Computed values

r2SCAN+rVV10 gives RaB2H6 (space group R3m) a number of 2p electrons per boron atom in filled states of 2.9, a DOS-weighted average of E − E_VBM over occupied B 2p states of -2.12 eV, a number of 1s electrons per hydrogen atom in filled states of 1.0 and a DOS-weighted average of E − E_VBM over occupied H 1s states of -3.60 eV. r²SCAN predicts that a (-113) slab of Ca4GeN4 (space group P-1) (CaN-terminated, with Ca3GeN3 beneath) has a γ_surf of 0.99 J/m^2. HSE06 predicts that aluminum on the titanium site in ordered Zr0.5Ti0.5O2 (space group P2/c) (remark: further charges may be stable) has a (+1/-1) transition level above the valence band of 1.05 eV and a (+1/-1) transition level below the conduction band of 3.70 eV. r2SCAN+rVV10 predicts that amorphous Al75Hf25 oxide (remark: a learned potential made the glass; this method failed its lab check; its conductivities tend to be low) has an Allen–Feldman thermal conductivity κAF at T = 100 K of 0.409 W/(m·K), an Allen–Feldman thermal conductivity κAF at T = 150 K of 0.645 W/(m·K), an Allen–Feldman thermal conductivity κAF at T = 200 K of 0.833 W/(m·K), an Allen–Feldman thermal conductivity κAF at T = 250 K of 0.976 W/(m·K), an Allen–Feldman thermal conductivity κAF at T = 400 K of 1.22 W/(m·K) and an Allen–Feldman thermal conductivity κAF at T = 500 K of 1.30 W/(m·K). Measurements on Ta (Im-3m) find a mean surface energy of 2.5 J/m² (at the melting point). r²SCAN predicts that a (001) slab of β-Ta (space group P4_2/mnm) has a γ_surf of 2.76 J/m^2. r²SCAN gives Ca2AgSbO6 (space group P2_1/m) an electron Fröhlich parameter αe of 1.80, an Eb (electron polaron) of 105 meV, a polaron mass for electrons of 1.7 m_0 and an average longitudinal optical (LO) phonon energy of 57 meV. r2SCAN+rVV10 gives Y4PtPTe2 (space group P2/m) an elastic stiffness C44 of 51.4 GPa, an elastic stiffness C55 of 45.2 GPa, an elastic stiffness C66 of 37.6 GPa, an elastic stiffness C15 of -13.7 GPa, an elastic stiffness C25 of 17.4 GPa and an elastic stiffness C35 of 2.0 GPa. r²SCAN predicts that Tb2Ni2Zn (space group Immm) (face: (0 0 1)) has a minimum surface energy among terminations of the (001) plane of 1.11 J/m^2. r²SCAN gives Nb3CoAl3Si2 (space group P-62m) a Co quadrupolar coupling constant CQ (absolute value) of 28.6 MHz, a highest zero-field quadrupole resonance frequency of the Co nuclei of 6.13 MHz, a principal EFG component Vzz at the Al site of -1.39 ×10²¹ V/m², an asymmetry parameter of the electric field gradient at Al of 0.20, an Al quadrupolar coupling constant CQ (absolute value) of 4.94 MHz and a highest zero-field quadrupole resonance frequency of the Al nuclei of 1.47 MHz. EAM (force field) predicts that PtPd2 (space group Cmcm) (on the lattice of PtNi2) (remark: without LO-TO splitting) has a top zone-centre optical mode of 309 cm^-1. r2SCAN+U+rVV10 predicts that Tl2NiCl2F2 (space group C2/m) has an electron effective mass of 4.60 m_0. r2SCAN+rVV10 predicts that La6SnBi2Te3 (space group C2/m) has a D(EF) with spin-orbit interaction of 0.39 per eV per atom. HSE06 gives LiCa2CoH6 (space group Fm-3m) a calculated smallest direct band-gap energy Eg,dir of 2.11 eV. HSE06 gives Ge3SeS2 (space group P21/m) a calculated Eg of 0.90 eV. r2SCAN+rVV10 gives C4H16In2N2Sb2Se7 (space group C2/c) a principal EFG component Vzz at the N site of 1.61 ×10²¹ V/m², an asymmetry parameter of the electric field gradient at N of 0.91, a N quadrupolar coupling constant CQ (absolute value) of 0.795 MHz, a highest zero-field quadrupole resonance frequency of the N nuclei of 0.776 MHz, a principal EFG component Vzz at the In site of 4.04 ×10²¹ V/m² and an asymmetry parameter of the electric field gradient at In of 0.72. r²SCAN predicts that CaLaCo4B4 (space group P4/mmm) has a calcium 3d density of states at the Fermi energy per eV per calcium atom of 0.23, a lanthanum 5d density of states at the Fermi energy per eV per lanthanum atom of 0.47, a lanthanum 4f density of states at the Fermi energy per eV per lanthanum atom of 0.11, a cobalt 3d density of states at the Fermi energy per eV per cobalt atom of 0.42 and a boron 2p density of states at the Fermi energy per eV per boron atom of 0.18. r2SCAN+U predicts that NiAlF5 (space group Immm) has a number of 3d electrons per nickel atom in filled states of 8.1, a DOS-weighted average of E − E_VBM over occupied Ni 3d states of -1.77 eV, a number of 3p electrons per aluminum atom in filled states of 0.5, a DOS-weighted average of E − E_VBM over occupied Al 3p states of -4.44 eV, a number of 2p electrons per fluorine atom in filled states of 5.7 and a DOS-weighted average of E − E_VBM over occupied F 2p states of -2.92 eV. r2SCAN+U predicts that Tl2Mn(H2P2O7)2·2H2O (space group P-1) has an isochoric specific heat capacity (298 K) of 0.505 J/g·K. vdW-DF2 predicts that ordered Sn0.5Ge0.5Se2 (space group P-42c) has a 50th-percentile optical transition energy of 4.036 eV. PBEsol predicts that ordered Ga0.5Al0.5As (space group Pmc2_1) has a mean atomic volume of 22.8 A^3/atom. r²SCAN predicts that Rb5Ni2O4 (space group P-1) has a mean atoms-in-molecules (AIM) charge on Rb of 0.79 e, a mean atoms-in-molecules (AIM) charge on Ni of 0.59 e and a mean atoms-in-molecules (AIM) charge on O of -1.29 e. PET-OMat-S (machine-learned potential) predicts that Ti4MoPt3 (space group P4/mmm) has a lowest optical phonon frequency at Γ (imaginary shown as negative) of 54.10 cm^-1. r²SCAN predicts that AuZn12Ga6 (space group R-3) has a principal EFG component Vzz at the Ga site of 5.06 ×10²¹ V/m², an asymmetry parameter of the electric field gradient at Ga of 0.49, a Ga quadrupolar coupling constant CQ (absolute value) of 20.9 MHz and a highest zero-field quadrupole resonance frequency of the Ga nuclei of 10.9 MHz. r2SCAN + SOC gives RbTaOCl4 (space group C2) a r²SCAN energy gap with spin-orbit interaction of 3.30 eV.